First-principles data

Crystal & Symmetry & Functional & B_0 [GPa] \\
\hline
Ti4CuBi2 & I4/mcm & r²SCAN & 86 \\